Q: What does r2SCAN with HSE06 band edges give for Ir2Si on Si(001), with segregated Zn (remark: this method failed its lab check)?
A: The electron barrier is 0.67 eV and the hole barrier is 0.45 eV.

Task: estimate the r2SCAN with HSE06 band edges result for the Ga2AsP (110)–PtGe interface (remark: this method failed a lab check: a barrier's change between two contacts on one III–V crystal; this method failed a lab check: a barrier's change between two nitrides or other such compounds on Si or Ge).
Answer: electron barrier 1.38 eV and hole barrier 0.43 eV

Task: estimate the r2SCAN+rVV10 with HSE06 band edges result for a TaN (10-11) [P-6m2]/Sn2S3 (001) stack (remark: this method failed a lab check: a barrier's change between two metals on one substrate).
Answer: electron barrier 0.94 eV and hole barrier 0.29 eV

Task: estimate the r2SCAN+rVV10 with HSE06 band edges result for the Ag (111)–ZnTiO3 (10−14) (ilmenite type) interface.
Answer: electron barrier 1.29 eV

Task: estimate the r2SCAN with hybrid band edges result for amorphous Ga0.6Nb0.4O1.9 on GaN (remark: a learned potential made the glass; this method failed a lab check: barrier for electrons).
Answer: electron barrier 1.182 eV

Task: estimate the r2SCAN+rVV10 with HSE06 band edges result for α-In2Se3 monolayer (octahedral In down)/NiAl (110) (remark: the sheet didn't stay whole; this method failed a lab check: a barrier's change between two contacts, against spectra).
Answer: electron barrier -0.136 eV and hole barrier 1.674 eV

Q: What does r2SCAN with HSE06 band edges give for the SiGe (100)–LaC2 interface (remark: this method failed its lab check)?
A: The electron barrier is 0.42 eV and the hole barrier is 0.61 eV.

Task: estimate the r2SCAN+rVV10 with HSE06 band edges result for the Ru (0001)–Al2O3 (100) (β-gallia structure) interface.
Answer: electron barrier 2.67 eV

Q: What does r2SCAN+rVV10 with HSE06 band edges give for a Ta (110)/PrCuS2 (001) stack (remark: this method failed a lab check: a barrier's change between two metals on one substrate; 4f levels left out)?
A: The electron barrier is 0.892 eV and the hole barrier is 1.16 eV.

Q: What does r2SCAN+rVV10 with HSE06 band edges give for a LaZn5 (11-21)/LaP (100) stack (remark: this method failed a lab check: a barrier's change between two metals on one substrate)?
A: The electron barrier is -0.43 eV and the hole barrier is 0.50 eV.

Task: estimate the r2SCAN+rVV10 with HSE06 band edges result for a TaRu (111)/monoclinic ZrO2 (111) stack (remark: this method failed a lab check: a barrier's change between two metals on one substrate).
Answer: electron barrier 0.93 eV and hole barrier 4.27 eV

Task: estimate the r2SCAN+rVV10 with HSE06 band edges result for the TiAl (101)–WO3 (−101) (monoclinic tungsten trioxide type) interface.
Answer: electron barrier -0.04 eV

Task: estimate the r2SCAN with HSE06 band edges result for the AlAs (001)–NbB2 interface (remark: this method failed a lab check: a barrier's change between two contacts on one III–V crystal; this method failed a lab check: a barrier's change between two nitrides or other such compounds on Si or Ge).
Answer: electron barrier 0.84 eV and hole barrier 1.15 eV

Q: What does r2SCAN with HSE06 band edges give for the AlGaSb2 (110)–PtSi interface (remark: this method failed a lab check: a barrier's change between two contacts on one III–V crystal; this method failed a lab check: a barrier's change between two nitrides or other such compounds on Si or Ge)?
A: The electron barrier is 0.429 eV and the hole barrier is 0.419 eV.

Task: estimate the r2SCAN result for S-doped NiSi(010)/Si(001) interface (S on Si site) (1.69×10¹⁴ cm⁻²) (remark: a nearly equal site gives another shift; an idealized interface; this method failed its lab check).
Answer: electron barrier 0.28 eV and hole barrier 0.50 eV

Task: estimate the r2SCAN+rVV10 with HSE06 band edges result for Sb2Te3 monolayer/TiSe2 (remark: this method failed a lab check: a barrier's change between two contacts, against spectra).
Answer: electron barrier 0.534 eV and hole barrier 0.200 eV

Task: estimate the r2SCAN with HSE06 band edges result for the Ge (110)–Ti3Ga interface (remark: this method failed its lab check).
Answer: electron barrier 0.55 eV and hole barrier 0.10 eV

Q: What does r2SCAN+rVV10 with HSE06 band edges give for Fd-3m LaRu2(100) on Cmc21 Ca3Ti2O7(100) (remark: this method failed a lab check: a barrier's change between two metals on one substrate)?
A: The electron barrier is 0.288 eV and the hole barrier is 3.74 eV.

Q: What does r2SCAN+rVV10 with HSE06 band edges give for a Cr2AlC (0001)/LiF (100) stack (remark: this method failed a lab check: a barrier's change between two metals on one substrate)?
A: The electron barrier is 4.62 eV and the hole barrier is 7.23 eV.

Q: What does r2SCAN with hybrid band edges give for amorphous NbTaO5 on Si (remark: a learned potential made the glass; this method failed its lab check)?
A: The electron barrier is 0.325 eV and the hole barrier is 3.646 eV.

Q: What does r2SCAN+rVV10 with HSE06 band edges give for a VN (100)/cubic CdSe (100) stack (remark: this method failed a lab check: a barrier's change between two metals on one substrate)?
A: The electron barrier is -0.0980 eV and the hole barrier is 1.49 eV.

Q: What does r2SCAN+rVV10 with HSE06 band edges give for a TiSb2 (112)/GdGaO3 (110) stack (remark: this method failed a lab check: a barrier's change between two metals on one substrate; 4f levels left out)?
A: The electron barrier is 1.83 eV and the hole barrier is 3.99 eV.

Q: What does r2SCAN+rVV10 with HSE06 band edges give for a Pd (100)/ZnAl2O4 (110) stack (remark: this method failed a lab check: a barrier's change between two metals on one substrate)?
A: The electron barrier is 2.77 eV and the hole barrier is 3.27 eV.

Q: What does r2SCAN with HSE06 band edges give for the SiGe (110)–Cr interface?
A: The electron barrier is 0.371 eV and the hole barrier is 0.663 eV.

Task: estimate the r2SCAN+rVV10 with HSE06 band edges result for SnSe2 monolayer/TiN (110) (remark: the sheet didn't stay whole; this method failed a lab check: a barrier's change between two contacts, against spectra).
Answer: electron barrier 0.00302 eV and hole barrier 1.43 eV

Task: estimate the r2SCAN+rVV10 with HSE06 band edges result for a Ti5Se4 (110)/Al2TiO5 (011) stack (remark: this method failed a lab check: a barrier's change between two metals on one substrate).
Answer: electron barrier 0.440 eV and hole barrier 4.28 eV

Q: What does r2SCAN+rVV10 with HSE06 band edges give for Fm-3m ZrC(100) on Fm-3m CaO(100) (remark: this method failed a lab check: a barrier's change between two metals on one substrate)?
A: The electron barrier is 2.11 eV and the hole barrier is 3.20 eV.

Q: What does r2SCAN with HSE06 band edges give for the ZnO (0001)–Fe3Ga interface (remark: this method failed its lab check)?
A: The electron barrier is -0.29 eV and the hole barrier is 2.79 eV.

Q: What does r2SCAN+rVV10 with HSE06 band edges give for Fm-3m LaSe(100) on P-4m2 HgCdTe2(001) [zincblende (100)] (remark: this method failed a lab check: a barrier's change between two metals on one substrate)?
A: The electron barrier is -0.579 eV and the hole barrier is 1.01 eV.

Task: estimate the r2SCAN with HSE06 band edges result for the InP (100)–Sn interface (remark: this method failed a lab check: a barrier's change between two contacts on one III–V crystal; this method failed a lab check: a barrier's change between two nitrides or other such compounds on Si or Ge).
Answer: electron barrier 0.270 eV and hole barrier 1.07 eV
In the lab, Sn on InP shows a Schottky barrier for electrons of 0.35 eV (300 K, n-type; average where reported values spread).

Q: What does r2SCAN+rVV10 with HSE06 band edges give for an Au (110)/TlAsS2 (10-1) stack, fit 3 (remark: this method failed a lab check: a barrier's change between two metals on one substrate)?
A: The electron barrier is 0.749 eV and the hole barrier is 1.41 eV.

Q: What does r2SCAN with HSE06 band edges give for the BAs (001)–Sc5Si3 interface (remark: this method failed its lab check)?
A: The electron barrier is 0.95 eV and the hole barrier is 0.81 eV.